Simulation summary

Q: What does r2SCAN+rVV10 give for CsNaSiS3 (P-1)?
A: The energy of formation is -1.26 eV/atom.

Task: estimate the r2SCAN meta-GGA result for TaIr5Al4 (P4/mmm).
Answer: energy of formation -0.99 eV/atom

Task: estimate the r2SCAN meta-GGA result for Mg4InTe30O65 (R-3).
Answer: energy of formation -1.24 eV/atom

Task: estimate the r2SCAN+rVV10 result for Ba6RhAu (C2/m).
Answer: energy of formation -0.30 eV/atom

Q: What does DFT-LDA give for the Y-Rh-Al compound Y4RhAl (F-43m) (remark: doubtful: it includes the strain energy of another functional's geometry)?
A: The energy of formation is -0.49 eV/atom.

Q: What does LAK give for antimony(III) fluoride (Ama2)?
A: The energy of formation is -2.59 eV/atom.
In experiments on it, the formation enthalpy is -915.5 kJ/mol (orthorhombic, 298 K).

Task: estimate the LAK result for the zirconium molybdenum sulfide ZrMoS4 (Pm) (remark: doubtful: it includes the strain energy of another functional's geometry).
Answer: energy of formation -1.13 eV/atom

Q: What does r2SCAN meta-GGA give for the Hf-Ag-Au compound HfAgAu2 (Fm-3m)?
A: The energy of formation is -0.37 eV/atom.

Q: What does r2SCAN+U give for a configurationally random alloy of Ba2Mn0.25Zn0.75ReO6 (Fm-3m)?
A: The energy of formation is -2.52 eV/atom.

Q: What does r2SCAN meta-GGA give for Sr2GaSi3 (Pmm2)?
A: The energy of formation is -0.46 eV/atom.

Task: estimate the r2SCAN+rVV10 result for the sodium praseodymium sulfide NaPrS2 (P4/mmm).
Answer: energy of formation -1.99 eV/atom

Q: What does DFT-LDA give for the yttrium titanium bromide YTiBr6 (Fm-3m)?
A: The energy of formation is -1.77 eV/atom.

Task: estimate the WC result for Rb2KTeH (P4/mmm).
Answer: energy of formation -0.68 eV/atom

Task: estimate the DFT-LDA result for the sodium mercury fluoride Na2HgF6 (Fm-3m).
Answer: energy of formation -1.74 eV/atom

Q: What does r2SCAN meta-GGA give for the Rh-Cu-Au compound RhCu5Au2 (I4/mmm)?
A: The energy of formation is -0.01 eV/atom.

Q: What does MACE-MPA-0 (machine-learned potential) give for RuCo2NiGe4 (Pm)?
A: The energy of formation is -0.24 eV/atom.

Task: estimate the r2SCAN meta-GGA result for the Rh-Pt-Ag-In compound RhPtAgIn (F-43m).
Answer: energy of formation -0.26 eV/atom

Task: estimate the r2SCAN meta-GGA result for rutile manganese difluoride.
Answer: energy of formation -2.89 eV/atom
Experimentally, it has a formation enthalpy of -189 kcal/mol (single crystal, 298 K).

Task: estimate the r2SCAN meta-GGA result for the Eu-Y-Pd compound EuYPd2 (Amm2).
Answer: energy of formation -0.79 eV/atom

Task: estimate the r2SCAN+rVV10 result for C5H9NS2 (P-1).
Answer: energy of formation -0.13 eV/atom

Q: What does r2SCAN meta-GGA give for Hf3GeN2 (P63/mmc)?
A: The energy of formation is -1.41 eV/atom.

Q: What does r2SCAN meta-GGA give for CaY2S4 (Pnma)?
A: The energy of formation is -2.42 eV/atom.

Task: estimate the r2SCAN meta-GGA result for the Ta-Nb-In compound Ta2Nb2In (I4/mmm).
Answer: energy of formation -0.03 eV/atom

Task: estimate the DFT (PBEsol) result for the Ba-Sr-Mg-In compound BaSrMgIn (F-43m).
Answer: energy of formation -0.27 eV/atom